r²SCAN+U predicts that monoclinic FePO4 in P21/c (remark: without LO-TO splitting) has an ω$_{max}$(Γ) of 1206 cm^-1.
HSE06 gives Li$_6$AgAuO$_2$ in P$\bar{6}$m2, hexagonal (remark: without LO-TO splitting) an ω$_{max}$(Γ) of 704 cm^-1.
r2SCAN gives tetrapalladium sulfide (Pd$_4$S) in P$\bar{4}$2$_1$c, tetragonal (+1.2% uniaxial strain along [100]) (remark: without LO-TO splitting) an ω$_{max}$(Γ) of 309 cm^-1.
PBEsol gives B2 IrAl in Pm-3m (-2.25% uniaxial strain along [001]) (remark: without LO-TO splitting) an ω$_{max}$(Γ) of 301 cm^-1.
PBEsol gives InAl$_3$N$_2$As$_2$ in P3m1, trigonal (remark: without LO-TO splitting) an ω$_{max}$(Γ) of 703 cm^-1.
r2SCAN gives NaAl(PO4)F in C2/c (remark: without LO-TO splitting) an ω$_{max}$(Γ) of 1111 cm^-1.
CHGNet 0.3.0 (machine-learned potential) gives BaLaNiBiO$_6$ in Cm, monoclinic (remark: without LO-TO splitting) an ω$_{max}$(Γ) of 527 cm^-1.
HSE06 gives CrB-type YGe (+1.2% shear strain between [010] and [100]) (remark: without LO-TO splitting) an ω$_{max}$(Γ) of 212 cm^-1.